First-principles data

Compound  Symmetry  System  Method  Average phonon linewidth-to-frequency ratio at 300 K from the r2SCAN Boltzmann transport equation with the mass of one element modified [%]  Relative coherence contribution to the lattice thermal conductivity at 300 K (BTE, r2SCAN, one element's mass changed) [%]  Four-phonon scattering fraction for heat-carrying modes at 300 K from the Boltzmann transport equation with r2SCAN and an altered atomic mass for one element [%]  Phonon MFP at 50% κL accumulation at 300 K from the r2SCAN BTE with the atomic mass of one element modified [nm]
NaGd4S5  I4/m  temperature: 300, mass of: S, mass: 128.0  Boltzmann equation in r2SCAN, with S's mass set to 128  3.40  1.00  10.0  84.2